r2SCAN predicts that a complex of interstitial Li and a substitutional N impurity at the O site in α-quartz SiO$_2$ (space group P3$_2$21, No. 154) has a pair binding energy for (N$_{\mathrm{O}}$-Li$_{\mathrm{i}}$)$^{•}$ from N$_{\mathrm{O}}^{×}$ + Li$_{\mathrm{i}}^{•}$ (energy released on pairing) of 0.15 eV and a pair binding energy for (N$_{\mathrm{O}}$-Li$_{\mathrm{i}}$)$^{×}$ from N$_{\mathrm{O}}$′ + Li$_{\mathrm{i}}^{•}$ (energy released on pairing) of 1.54 eV.

r2SCAN predicts that Lu on Hf's site next to N on O's site in monoclinic HfO2 (space group P21/c) (remark: the host may rearrange around Lu_Hf–N_O(+1)) has a pair binding energy for (Lu$_{\mathrm{Hf}}$-N$_{\mathrm{O}}$)$^{•}$ from Lu$_{\mathrm{Hf}}$′ + N$_{\mathrm{O}}^{••}$ (energy released on pairing) of 0.60 eV.

HSE06 predicts that a complex of a substitutional P impurity at the N site and a substitutional F impurity at the N site in wurtzite GaN has a pair binding energy for (F$_{\mathrm{N}}$-P$_{\mathrm{N}}$)$^{••}$ from F$_{\mathrm{N}}^{••}$ + P$_{\mathrm{N}}^{×}$ (energy released on pairing) of 0.09 eV and a pair binding energy for (F$_{\mathrm{N}}$-P$_{\mathrm{N}}$)$^{×}$ from F$_{\mathrm{N}}^{×}$ + P$_{\mathrm{N}}^{×}$ (energy released on pairing) of 0.92 eV.

HSE06 gives N on O's site next to a vacancy of O in HfZrO4 (space group Pc) (an ordered alloy) (remark: a level of N_O–v_O may be missing) a pair binding energy for E$_F$ = E$_v$ + E$_g$/2 (energy released on pairing) of 0.67 eV and a pair binding energy for neutral pair from neutral constituents (energy released on pairing) of 2.38 eV.